We ran DFT-r2SCAN on Bi2Ta6O19 (P63/mcm) and found that its nearest neighbours (Ta–O) is 1.91 Å and its nearest neighbours (Bi–O) is 2.25 Å. When CuPdTeO6 (C2/c) is calculated with DFT-r2SCAN, the energy above hull is 12 meV/atom, the cohesive energy is 3.79 eV/atom, the density is 6.51 g/cm³ and the formation energy with spin-orbit coupling is -0.745 eV/atom.